When Fe3Al2O2N (P-3m1, No. 164) is calculated with r²SCAN (remark: the magnetic order is undecided), the net spin moment is 1.12 Bohr magnetons per atom.
We ran r2SCAN+U+rVV10 on perovskite TlCrO3 and found that its net spin moment is 0.00 Bohr magnetons per atom.
We ran r²SCAN on Fe7Ge (I4/mmm, No. 139) and found that its net spin moment is 2.32 Bohr magnetons per atom.
When potassium chromium disulfide (R-3m, No. 166) is calculated with r²SCAN, the net spin moment is 0.75 Bohr magnetons per atom.
When Na2CuVF7 (Pnma, No. 62) is calculated with r2SCAN+U, the net spin moment is 0.09 Bohr magnetons per atom.
We ran r2SCAN+rVV10 on CaMgSe2 (R-3m, No. 166) and found that its net spin moment is 0.00 Bohr magnetons per atom.
When inverse perovskite Lu3InN is calculated with r²SCAN, the net spin moment is 0.00 Bohr magnetons per atom.
When VMn11Ga2Al2 (R-3m, No. 166) is calculated with r²SCAN, the net spin moment is 1.00 Bohr magnetons per atom.
We ran r²SCAN on FeNi3 (I4/mmm, No. 139) and found that its net spin moment is 1.27 Bohr magnetons per atom. As measured, Fe0.25Ni0.75 (Pm-3m) has a saturation moment per atom of 1.22 μB (single crystal, 300 K, atomically ordered, volume magnetization).
We ran rev-vdW-DF2 on Pd5P8S2 (P21/c, No. 14) and found that its net spin moment is 0.00 Bohr magnetons per atom.
When plutonium(III) bromide (P63/m, No. 176) is calculated with r²SCAN, the net spin moment is 1.25 Bohr magnetons per atom.
We ran PBEsol on Ni3Ag5 (Cmmm, No. 65) (ferromagnetic order) (remark: doubtful) and found that its net spin moment is 0.08 Bohr magnetons per atom.
When GeSeS (Pmm2, No. 25) is calculated with r2SCAN+rVV10, the net spin moment is 0.00 Bohr magnetons per atom.
When Li16Fe8GaB7O32 (C2, No. 5) is calculated with HSE06, the net spin moment is 0.00 Bohr magnetons per atom.
We ran r²SCAN on FeNiRhZn (F-43m, No. 216) and found that its net spin moment is 1.15 Bohr magnetons per atom.
When K2Mg3SiP4 (C222) is calculated with r²SCAN, the net spin moment is 0.00 Bohr magnetons per atom.
We ran r²SCAN on LaCeCuS4 (P21/m, No. 11) and found that its net spin moment is 0.12 Bohr magnetons per atom.
When Hf7C5Bi4 (P-3m1, No. 164) is calculated with r²SCAN, the net spin moment is 0.00 Bohr magnetons per atom.
We ran r²SCAN on CaEu2(BO3)2 (C2/m, No. 12) and found that its net spin moment is 1.27 Bohr magnetons per atom.
We ran r2SCAN+rVV10 on Cd2(NH3)F4 (R-3m, No. 166) and found that its net spin moment is 0.00 Bohr magnetons per atom.
We ran r²SCAN on Fe3Al2B2 (P2/m, No. 10) and found that its net spin moment is 0.00 Bohr magnetons per atom.
When tricalcium dinitride (C2/m, No. 12) is calculated with r²SCAN, the net spin moment is 0.00 Bohr magnetons per atom.
When VCrO2 (R-3m, No. 166) (↑↑↓ spin order) is calculated with HSE06, the net spin moment is 0.34 Bohr magnetons per atom.
When ScCoAs (P-62m, No. 189) is calculated with r²SCAN, the net spin moment is 0.00 Bohr magnetons per atom.
When Sr2ErBiO6 (P21/c, No. 14) is calculated with r²SCAN (remark: 4f moments left out), the net spin moment is 0.00 Bohr magnetons per atom.
We ran r2SCAN+U on HfTi3O5 (C2/m) and found that its net spin moment is 0.00 Bohr magnetons per atom.
When Li4MnVAs3O12 (P1, No. 1) is calculated with PBEsol, the net spin moment is 0.33 Bohr magnetons per atom.
We ran r2SCAN+rVV10 on La2Fe3 (P-3m1, No. 164) and found that its net spin moment is 0.00 Bohr magnetons per atom.
We ran r2SCAN+rVV10 on Nb3SbS6 (P-62m, No. 189) and found that its net spin moment is 0.00 Bohr magnetons per atom.
We ran r²SCAN on Sr2NiH5 (I4mm, No. 107) and found that its net spin moment is 0.00 Bohr magnetons per atom.
When BiScS2 (R-3m) is calculated with r2SCAN+rVV10, the net spin moment is 0.00 Bohr magnetons per atom.
We ran r²SCAN on CaPaWO6 (P-31c, No. 163) and found that its net spin moment is 0.11 Bohr magnetons per atom.